DFT results

Calculations on monoclinic Al₂MgSeS₃ (Cm, monoclinic) with DFT-PBEsol yield a Voigt–Reuss–Hill shear modulus of 21.29 GPa, a Young's modulus E in the Hill approximation of 55.37 GPa, a frequency of the highest optical mode at Γ in the computed cell of 470.3 cm⁻¹, a mixing enthalpy with respect to P-42m MgAl₂Se₄ and P-42m MgAl₂S₄ of 3.334 meV atom⁻¹, a ν_H of 0.300 and a longitudinal wave velocity of the polycrystalline aggregate of 5.263 km s⁻¹.
When CsSiTe3 (monoclinic) is measured, the density is 4.74 g/cm³ (calculated from X-ray cell). With r2SCAN+rVV10, we obtain for monoclinic CsSiTe₃ (Cc, monoclinic) an elastic shear modulus of 7.3 GPa, a modulus of elasticity of 18.8 GPa, a Poisson coefficient of 0.28, a crystallographic density D_x of 4.74 g/cm³, a bulk modulus B of 14.1 GPa and a universal anisotropy of 1.4.
With DFT-r2SCAN, we obtain for trigonal Cr₂AcKO₈ (P-3m1, trigonal) an electron band mass of 3.90 mₑ.
With DFT-HSE06, we obtain for rhombohedral MgSrTe₂ (R-3m, rhombohedral) a computed smallest valence-to-conduction band gap at the same k-point of 2.814 eV and an orientationally averaged effective hole mass (harmonic average) of 0.314 mₑ.
Calculations on rhombohedral PdNi₆Ca₃B₂ (R-3m, rhombohedral) with DFT-r2SCAN (remark: metallic, and in good metals electrons carry most of the heat) yield an electronic heat conductivity λ_e at 300 K by the Wiedemann–Franz–Lorenz law of 39 W/(m·K), a ratio of bulk modulus to shear modulus of 2.02, a longitudinal acoustic velocity of 5.58 km s⁻¹, a transverse speed of sound of 3.04 km s⁻¹, a mean sound velocity v_m of 3.40 km s⁻¹, a Debye temperature T_D of 423 K and a κ_min of 1.1 W/(m·K).
With DFT-r2SCAN, we obtain for the (10-11) surface of Hf2IrPdSnAs (R3m) (remark: may be polar) a surface energy γ of 1.79 J/m².
With DFT-r2SCAN, we obtain for Na3LaTa4O12F2 (R-3m) an E_f of -3.19 eV/atom.
With GW (G0W0 from r2SCAN), we obtain for Al3Sb2As (Cm) a computed smallest valence-to-conduction band gap at the same k-point of 1.503 eV.